We ran r2SCAN meta-GGA on tetragonal sodium nitride (NaN) (I-4m2, no. 119) and found that its net spin moment is 0.00 μ_B/atom.
When α-NaMnO2 (C2/m) is calculated with PBE+U, the crystallographic density Dx is 4.01 g/cm^3. Experiment gives NaMnO2 (β, Pmmn) a density of 4.2 g/cm³.
We ran r2SCAN meta-GGA on monoclinic strontium silver oxide (SrAg6O8) (C2/m, no. 12) and found that its net spin moment is 0.00 μ_B/atom.
We ran rev-vdW-DF2 on a two-dimensional structure of orthorhombic AlCl4Cr3O4 (Amm2, no. 38) (2 layers) and found that its cleavage energy Ecl is 0.23 J/m2.
When tetragonal As2HNa2Ti2 (I4/mmm, no. 139) is calculated with isotropic Eliashberg theory in PBEsol, the Tc (isotropic Migdal–Eliashberg) is 0.0 K.
When LaF3 (P63/mmc) is calculated with HSE06 hybrid DFT, the calculated smallest direct gap is 9.47 eV. Measurements on LaF3 (P-3c1) find a band gap of 9.7 eV.
We ran HSE06 hybrid DFT on orthorhombic potassium strontium tantalum oxide (KSrTaO4) (Cmcm, no. 63) and found that its calculated smallest direct gap is 4.29 eV, its crystallographic density Dx is 6.06 g/cm^3 and its signed distance to the hull of all other phases (positive above) is 37 meV atom⁻¹.
When cubic Ti-W-Ir-Al compound TiWIrAl (F-43m, no. 216) is calculated with optB88-vdW, the DOS within ~0.2 eV of EF is 1.077 states/eV per atom and the mean magnitude of the group velocity on the Fermi surface is 3.137 10⁵ m/s.
When rock-salt lithium bromide (at 15 GPa) is calculated with HSE06 hybrid DFT, the calculated bandgap energy is 6.88 eV. As measured, LiBr (NaCl structure, Fm-3m) at ambient pressure has a band gap of 7.95 eV.
When orthorhombic C3Ge2Si (Cmc21, no. 36) (gap: HSE06, wavelength: 589, thickness: 500) is calculated with r2SCAN with independent particles and HSE06's gap, at 589 nm, the refractive index n at 589 nm (below the direct band gap) is 2.71 and the birefringence at 589 nm (if below the direct band gap) is 0.048.
When fluorite-type PtAl2 (Fm-3m) (at 1.5 GPa) is calculated with AM05 (remark: without LO-TO splitting), the ω_max(Γ) is 311 1/cm.
We ran r2SCAN meta-GGA on monoclinic scandium vanadium oxide (ScVO3) (Cc, no. 9) and found that its crystallographic density Dx is 4.43 g/cm^3 and its atomisation energy per atom is 6.66 eV/atom.
When rhombohedral potassium hexafluorophosphate (KPF6) (R-3, no. 148) is calculated with r2SCAN0, the calculated smallest direct gap is 11.67 eV, the crystallographic density Dx is 2.99 g/cm^3 and the signed distance to the hull of all other phases (positive above) is -207 meV atom⁻¹. In experiments on KPF6 (phase not stated), the density is 2.55 g/cm³ (298 K).
We ran PBEsol+DMFT at 600 K with a fixed double counting on tetragonal V-Bi compound V2Bi (I4/mmm, no. 139) (double counting: fixed, kelvin: 600) and found that its DMFT magnetic-ion character of the band-edge states (lesser of the two edge values, 0 if there is no gap or a broad band defines it) is 0.0 %.
We ran HSE06 hybrid DFT on NaH (F-43m) and found that its calculated bandgap energy is 4.62 eV.
When monoclinic manganese iron fluoride (MnFeF6) (C2/c, no. 15) (element: Mn) is calculated with PBEsol+U+V, the mean Hubbard parameter U from linear-response calculations is 6.67 eV, the mean linear-response V (metal–ligand) is 1.45 eV and the d-orbital contribution to the valence band maximum from PBEsol+U+V is 33 %.
When rhombohedral ordered In0.5Ga0.5S (R3m, no. 160) is calculated with r2SCAN+rVV10 with independent particles and r2SCAN+rVV10's gap, the ion-clamped dielectric constant within the independent-particle approximation (IPA) is 6.96 and the polarization-dependent absorption edge shift is 1.12 eV.
We ran HSEsol on monoclinic BrCl2La2 (C2/m, no. 12) and found that its calculated bandgap energy is 0.75 eV.
We ran r2SCAN meta-GGA on tetragonal potassium aluminum silicide (KAlSi) (I41md, no. 109) and found that its E_form is 0.13 eV/atom.
We ran DFT (PBEsol) on HfTiIr6 (P4/mmm) and found that its e-ph-limited resistivity at room temperature, minimised over current direction is 12.03 μΩ·cm, its electrical resistivity anisotropy ratio (max/min) is 1.12 and its square-wire resistivity ρ (w = 8 nm, T = 300 K) is 22.8 μΩ·cm.
We ran r2SCAN+U on orthorhombic barium chromium oxide (Ba4CrO5) (Cmcm, no. 63) and found that its crystallographic density Dx is 5.78 g/cm^3 and its signed distance to the hull of all other phases (positive above) is 26 meV atom⁻¹.
When monoclinic beryllium gallium telluride (Be2Ga2Te5) (C2, no. 5) is calculated with r2SCAN meta-GGA, the crystallographic density Dx is 5.30 g/cm^3 and the atomisation energy per atom is 3.16 eV/atom.
We ran DFT (PBEsol) on KAgVF6 (F-43m) and found that its crystallographic density Dx is 3.465 g/cm^3, its mean NN distance is 2.035 Å, its unit-cell edge length a is 8.424 Å and its mean distance d_avg of the 6 nearest atoms from the Ag site is 2.360 Å.
We ran r2SCAN+rVV10 on MnIrAs (P-62m) and found that its crystallographic density Dx is 11.79 g/cm^3, its atomisation energy per atom is 5.04 eV/atom and its electronic DOS g(EF) is 0.493 per eV per atom.